Computed values

r2SCAN gives BaCeMnN4 (P21/m) an energy above hull (E_hull) of 93 meV per atom, a cohesive energy of 5.01 eV atom⁻¹, a density of states at the Fermi level of 0.29 per eV per atom, a Sommerfeld parameter γ from the bare DOS at EF of 4.76 mJ/(mol K²) and a volumetric mass density of 5.68 g cm⁻³. r2SCAN predicts that Sr2Pd5Ga3 (Ibam) has an energy above hull (E_hull) of 73 meV per atom, a cohesive energy of 3.98 eV atom⁻¹, a density of states at the Fermi level of 0.40 per eV per atom, a Sommerfeld parameter γ from the bare DOS at EF of 9.4 mJ/(mol K²) and a volumetric mass density of 7.63 g cm⁻³. r2SCAN gives TmNiP (P63/mmc) an energy above hull (E_hull) of 0.0 meV per atom, a density of states at the Fermi level of 0.40 per eV per atom, a Sommerfeld parameter γ from the bare DOS at EF of 2.85 mJ/(mol K²) and a volumetric mass density of 8.88 g cm⁻³. r2SCAN gives Y6FePd2 (P21/c) an energy above hull (E_hull) of 125 meV per atom, a cohesive energy of 4.48 eV atom⁻¹, a density of states at the Fermi level of 0.79 per eV per atom, a Sommerfeld parameter γ from the bare DOS at EF of 16.83 mJ/(mol K²) and a volumetric mass density of 5.63 g cm⁻³. r2SCAN gives Ni6Zn5Ge (Cmmm) an energy above hull (E_hull) of 10 meV per atom, a cohesive energy of 3.51 eV atom⁻¹, a density of states at the Fermi level of 0.51 per eV per atom, a Sommerfeld parameter γ from the bare DOS at EF of 14.5 mJ/(mol K²) and a volumetric mass density of 8.92 g cm⁻³. r2SCAN predicts that Y2CoIrGa4 (Amm2) has an energy above hull (E_hull) of 54 meV per atom, a cohesive energy of 4.59 eV atom⁻¹, a density of states at the Fermi level of 0.68 per eV per atom, a Sommerfeld parameter γ from the bare DOS at EF of 12.80 mJ/(mol K²), a volumetric mass density of 8.25 g cm⁻³ and a formation energy per atom including spin-orbit coupling of -0.661 eV atom⁻¹. r2SCAN predicts that Sc3Pt4Zn (P4/mmm) has an energy above hull (E_hull) of 27 meV per atom, a cohesive energy of 5.69 eV atom⁻¹, a density of states at the Fermi level of 0.40 per eV per atom, a Sommerfeld parameter γ from the bare DOS at EF of 7.52 mJ/(mol K²), a volumetric mass density of 12.14 g cm⁻³ and a formation energy per atom including spin-orbit coupling of -1.131 eV atom⁻¹. r2SCAN gives SrPdAuAs2 (P4/nmm) an energy above hull (E_hull) of 62 meV per atom, a cohesive energy of 3.73 eV atom⁻¹, a density of states at the Fermi level of 0.26 per eV per atom, a Sommerfeld parameter γ from the bare DOS at EF of 3.05 mJ/(mol K²), a volumetric mass density of 8.58 g cm⁻³ and a formation energy per atom including spin-orbit coupling of -0.718 eV atom⁻¹. r2SCAN predicts that MgNi4In8 (I4/mmm) has an energy above hull (E_hull) of 143 meV per atom, a cohesive energy of 3.09 eV atom⁻¹, a density of states at the Fermi level of 0.43 per eV per atom, a Sommerfeld parameter γ from the bare DOS at EF of 13.3 mJ/(mol K²) and a volumetric mass density of 8.14 g cm⁻³. r2SCAN gives NbNiPd2 (Pmmn) an energy above hull (E_hull) of 36 meV per atom, a cohesive energy of 5.17 eV atom⁻¹, a density of states at the Fermi level of 0.55 per eV per atom, a Sommerfeld parameter γ from the bare DOS at EF of 5.20 mJ/(mol K²) and a volumetric mass density of 10.59 g cm⁻³. r2SCAN gives Sc3Fe7Ga2 (R-3m) an energy above hull (E_hull) of 46 meV per atom, a cohesive energy of 4.43 eV atom⁻¹, a density of states at the Fermi level of 0.57 per eV per atom, a Sommerfeld parameter γ from the bare DOS at EF of 16.0 mJ/(mol K²) and a volumetric mass density of 6.28 g cm⁻³. r2SCAN predicts that Sc2TiPtN (P4/mmm) has an energy above hull (E_hull) of 105 meV per atom, a cohesive energy of 6.01 eV atom⁻¹, a density of states at the Fermi level of 0.52 per eV per atom, a Sommerfeld parameter γ from the bare DOS at EF of 6.15 mJ/(mol K²), a volumetric mass density of 7.45 g cm⁻³ and a formation energy per atom including spin-orbit coupling of -1.364 eV atom⁻¹. r2SCAN gives HfNbO4 (P21/c) an energy above hull (E_hull) of 88 meV per atom, a cohesive energy of 7.24 eV atom⁻¹, a density of states at the Fermi level of 0.12 per eV per atom, a Sommerfeld parameter γ from the bare DOS at EF of 1.62 mJ/(mol K²), a volumetric mass density of 7.55 g cm⁻³ and a formation energy per atom including spin-orbit coupling of -3.208 eV atom⁻¹. r2SCAN predicts that Hf8Zr3 (R-3m) has an energy above hull (E_hull) of 98 meV per atom, a cohesive energy of 6.09 eV atom⁻¹, a density of states at the Fermi level of 1.37 per eV per atom, a Sommerfeld parameter γ from the bare DOS at EF of 35.5 mJ/(mol K²), a volumetric mass density of 11.33 g cm⁻³ and a formation energy per atom including spin-orbit coupling of 0.084 eV atom⁻¹. r2SCAN gives YFeC (Imma) an energy above hull (E_hull) of 124 meV per atom, a cohesive energy of 5.65 eV atom⁻¹, a density of states at the Fermi level of 0.19 per eV per atom, a Sommerfeld parameter γ from the bare DOS at EF of 1.35 mJ/(mol K²) and a volumetric mass density of 5.47 g cm⁻³. r2SCAN predicts that Y3Mg3PdAg2 (P-62m) has an energy above hull (E_hull) of 12 meV per atom, a cohesive energy of 3.44 eV atom⁻¹, a density of states at the Fermi level of 0.97 per eV per atom, a Sommerfeld parameter γ from the bare DOS at EF of 20.52 mJ/(mol K²) and a volumetric mass density of 5.32 g cm⁻³. r2SCAN predicts that TlCd3O4 (Pmn21) has an energy above hull (E_hull) of 101 meV per atom, a cohesive energy of 3.11 eV atom⁻¹, a density of states at the Fermi level of 0.24 per eV per atom, a Sommerfeld parameter γ from the bare DOS at EF of 4.48 mJ/(mol K²), a volumetric mass density of 7.42 g cm⁻³ and a formation energy per atom including spin-orbit coupling of -1.016 eV atom⁻¹. r2SCAN gives MgCrB4 (Immm) an energy above hull (E_hull) of 29 meV per atom, a cohesive energy of 5.25 eV atom⁻¹, a density of states at the Fermi level of 0.15 per eV per atom, a Sommerfeld parameter γ from the bare DOS at EF of 2.16 mJ/(mol K²) and a volumetric mass density of 3.89 g cm⁻³. r2SCAN gives LaGa3 (P63/mmc) an energy above hull (E_hull) of 27 meV per atom, a cohesive energy of 3.77 eV atom⁻¹, a density of states at the Fermi level of 0.30 per eV per atom, a Sommerfeld parameter γ from the bare DOS at EF of 2.84 mJ/(mol K²) and a volumetric mass density of 6.68 g cm⁻³. r2SCAN gives V3P2 (P4/m) an energy above hull (E_hull) of 0.0 meV per atom, a cohesive energy of 5.08 eV atom⁻¹, a density of states at the Fermi level of 0.43 per eV per atom, a Sommerfeld parameter γ from the bare DOS at EF of 5.05 mJ/(mol K²) and a volumetric mass density of 5.43 g cm⁻³. r2SCAN gives Ca4RhZn3 (Pmm2) an energy above hull (E_hull) of 21 meV per atom, a cohesive energy of 2.60 eV atom⁻¹, a density of states at the Fermi level of 0.57 per eV per atom, a Sommerfeld parameter γ from the bare DOS at EF of 10.64 mJ/(mol K²) and a volumetric mass density of 3.80 g cm⁻³. r2SCAN predicts that Ca2TaPt4Ga3 (P-4m2) has an energy above hull (E_hull) of 57 meV per atom, a cohesive energy of 5.19 eV atom⁻¹, a density of states at the Fermi level of 0.49 per eV per atom, a Sommerfeld parameter γ from the bare DOS at EF of 11.7 mJ/(mol K²), a volumetric mass density of 11 g cm⁻³ and a formation energy per atom including spin-orbit coupling of -0.844 eV atom⁻¹. r2SCAN gives Y2CuAu (Amm2) an energy above hull (E_hull) of 6 meV per atom, a cohesive energy of 4.48 eV atom⁻¹, a density of states at the Fermi level of 0.74 per eV per atom, a Sommerfeld parameter γ from the bare DOS at EF of 6.92 mJ/(mol K²), a volumetric mass density of 7.98 g cm⁻³ and a formation energy per atom including spin-orbit coupling of -0.619 eV atom⁻¹. r2SCAN gives Sr2Ag3ZnGe4 (P-4m2) an energy above hull (E_hull) of 72 meV per atom, a cohesive energy of 3.23 eV atom⁻¹, a density of states at the Fermi level of 0.34 per eV per atom, a Sommerfeld parameter γ from the bare DOS at EF of 8.1 mJ/(mol K²) and a volumetric mass density of 6.63 g cm⁻³.